Within HSE06, hexagonal Hf$_6$NiBi$_2$ in P$\bar{6}$2m is found to have a unit cell volume of 192.3 Å³, a number of atoms in the cell of 9 and a volume per atom of 21.37 Å³. B1 scandium monosulfide was studied in PBEsol, where its cell volume V equals 136.4 Å³, its number of formula units Z equals 4 and its volume per atom equals 17.05 Å³. Within PBE, hexagonal Tb$_3$Ni$_2$Bi$_2$Sb in P6$_3$/mmc is found to have a unit-cell volume (16 atoms) of 390.7 Å³ and a volume per atom of 24.42 Å³. CaMgZnWO6 in R3 was studied in PBEsol, where its unit-cell volume (hexagonal axes) equals 344.0 Å³ and its number of formula units Z equals 3. Within PET-OMat-S (machine-learned potential), AuCuAgSn in Ama2 is found to have a unit cell volume (16 atoms) of 290.2 Å³. monoclinic Na$_2$ScSbS$_4$ in P2/m was studied in MS0, where its cell volume V (Z = 1) equals 171.9 Å³. tetragonal Y$_2$Ta$_2$GeSi in P4mm was studied in SOGGA11, where its volume of the unit cell equals 130.4 Å³, its number of atoms in the cell equals 6 and its volume per atom equals 21.73 Å³. Within optB86b-vdW, orthorhombic Zr$_2$GeSiO$_8$ in Cmm2 is found to have a volume of the conventional unit cell of 258.9 Å³, a number of formula units Z of 2 and a volume per atom of 10.79 Å³. orthorhombic tin monoselenide (SnSe) in Fmm2 was studied in rVV10, where its unit-cell volume (16 atoms) equals 481.4 Å³. orthorhombic RbLiMnO$_2$ in Amm2 was studied in PBEsol, where its volume of the unit cell (10 atoms) equals 145.5 Å³. Within PBE, tetragonal PbTi$_2$SnS$_6$ in P4/mmm is found to have a unit cell volume (Z = 1) of 217.7 Å³. monoclinic Na$_2$BeB$_2$O$_5$ in C2/c was studied in PBEsol, where its cell volume (40 atoms) equals 417.6 Å³ and its volume per atom equals 10.44 Å³.